* Sr$_2$LaAgSe$_4$ [P2/m]: r²SCAN+rVV10 mean net atomic charge of Ag from Bader analysis 0.42 e, mean net atomic charge of Sr from Bader analysis 1.49 e, mean net atomic charge of La from Bader analysis 1.86 e, mean net atomic charge of Se from Bader analysis -1.31 e
* TaRuAu [I4mm]: DFT-r2SCAN mean net atomic charge of Ta from Bader analysis 1.51 e, mean net atomic charge of Ru from Bader analysis -0.64 e, mean net atomic charge of Au from Bader analysis -0.87 e
* Ta$_2$WMn [Pmma]: DFT-r2SCAN mean net atomic charge of Ta from Bader analysis 0.71 e, mean net atomic charge of W from Bader analysis -0.79 e, mean net atomic charge of Mn from Bader analysis -0.64 e
* C16H12AgClN2O4S [P-1]: r²SCAN+rVV10 mean net atomic charge of Cl from Bader analysis 3.26 e
* Ca$_7$InN$_4$ [Pbam]: DFT-r2SCAN mean net atomic charge of Ca from Bader analysis 1.37 e, mean net atomic charge of In from Bader analysis -1.43 e, mean net atomic charge of N from Bader analysis -2.04 e
* Ru$_2$InSn [Fm-3m]: DFT-r2SCAN mean net atomic charge of Ru from Bader analysis -0.65 e, mean net atomic charge of In from Bader analysis 0.67 e, mean net atomic charge of Sn from Bader analysis 0.62 e
* SnGe2As3 [C2/m]: r²SCAN+rVV10 mean net atomic charge of Sn from Bader analysis 0.62 e, mean net atomic charge of Ge from Bader analysis 0.26 e, mean net atomic charge of As from Bader analysis -0.38 e
* Mn2Zn6Ga [Fmmm]: DFT-r2SCAN mean net atomic charge of Mn from Bader analysis 0.40 e, mean net atomic charge of Zn from Bader analysis -0.10 e, mean net atomic charge of Ga from Bader analysis -0.21 e
* monoclinic CoGe [C2/m]: DFT-r2SCAN mean net atomic charge of Co from Bader analysis -0.16 e, mean net atomic charge of Ge from Bader analysis 0.16 e
* ZrTaPd4 [Cmmm]: DFT-r2SCAN mean net atomic charge of Zr from Bader analysis 1.79 e, mean net atomic charge of Ta from Bader analysis 1.49 e, mean net atomic charge of Pd from Bader analysis -0.82 e
* Sr2Pt4InSn3 [P-4m2]: DFT-r2SCAN mean net atomic charge of Sr from Bader analysis 1.46 e, mean net atomic charge of Pt from Bader analysis -1.26 e, mean net atomic charge of In from Bader analysis 0.54 e, mean net atomic charge of Sn from Bader analysis 0.53 e
* Hf$_6$CoBi$_2$ [P-62m]: DFT-r2SCAN mean net atomic charge of Hf from Bader analysis 0.92 e, mean net atomic charge of Co from Bader analysis -2.19 e, mean net atomic charge of Bi from Bader analysis -1.65 e
* Y$_5$MgGa$_4$ [P4/mmm]: DFT-r2SCAN mean net atomic charge of Y from Bader analysis 1.37 e, mean net atomic charge of Mg from Bader analysis -0.58 e, mean net atomic charge of Ga from Bader analysis -1.57 e
* Cs$_4$Au$_6$Se$_5$ [P31m]: r²SCAN+rVV10 mean net atomic charge of Cs from Bader analysis 0.81 e, mean net atomic charge of Au from Bader analysis -0.14 e, mean net atomic charge of Se from Bader analysis -0.48 e
* Pd$_2$InTe$_3$ [P-3m1]: r²SCAN+rVV10 mean net atomic charge of Pd from Bader analysis -0.28 e, mean net atomic charge of In from Bader analysis 0.64 e, mean net atomic charge of Te from Bader analysis -0.03 e
* TiCoNi [P-3m1]: DFT-r2SCAN mean net atomic charge of Ti from Bader analysis 1.38 e, mean net atomic charge of Co from Bader analysis -0.76 e, mean net atomic charge of Ni from Bader analysis -0.62 e
* InMoO$_4$ [P-3m1]: r²SCAN+U mean net atomic charge of In from Bader analysis 1.54 e, mean net atomic charge of Mo from Bader analysis 2.78 e, mean net atomic charge of O from Bader analysis -1.08 e
* MgPd$_{14}$Ag [Amm2]: DFT-r2SCAN mean net atomic charge of Mg from Bader analysis 1.62 e, mean net atomic charge of Pd from Bader analysis -0.11 e, mean net atomic charge of Ag from Bader analysis -0.04 e
* CaV$_2$TeO$_8$ [C2/m]: DFT-r2SCAN mean net atomic charge of Ca from Bader analysis 1.67 e, mean net atomic charge of V from Bader analysis 2.25 e, mean net atomic charge of Te from Bader analysis 2.54 e, mean net atomic charge of O from Bader analysis -1.09 e
* Ba$_3$Al$_4$O$_9$ [P-1]: DFT-r2SCAN mean net atomic charge of Ba from Bader analysis 1.60 e, mean net atomic charge of Al from Bader analysis 2.55 e, mean net atomic charge of O from Bader analysis -1.67 e
* YAg$_3$Al$_2$ [Cmmm]: DFT-r2SCAN mean net atomic charge of Y from Bader analysis 1.73 e, mean net atomic charge of Ag from Bader analysis -1.07 e, mean net atomic charge of Al from Bader analysis 0.73 e
* Sc$_2$Fe$_3$Sn [P6$_3$/mmc]: DFT-r2SCAN mean net atomic charge of Sc from Bader analysis 1.46 e, mean net atomic charge of Fe from Bader analysis -0.62 e, mean net atomic charge of Sn from Bader analysis -1.04 e
* Rb2PdI2Br4 [I4/mmm]: r²SCAN+rVV10 mean net atomic charge of Rb from Bader analysis 0.87 e, mean net atomic charge of Pd from Bader analysis 0.47 e, mean net atomic charge of I from Bader analysis -0.12 e, mean net atomic charge of Br from Bader analysis -0.49 e
* CsPaIrO$_6$ [Imma]: DFT-r2SCAN mean net atomic charge of Cs from Bader analysis 0.91 e, mean net atomic charge of Pa from Bader analysis 2.99 e, mean net atomic charge of Ir from Bader analysis 2.39 e, mean net atomic charge of O from Bader analysis -1.05 e